Computed values

According to r2SCAN, Mo₃ZrN₄ (molybdenum zirconium nitride) (No. 187) has a cell volume V of 83.94 Å³ and a number of atoms in the cell of 8. According to PBE, TbNi2Sn3 (Pbcm) has a conventional cell volume (Z = 4) of 484.1 Å³ and a volume per atom of 20.17 Å³.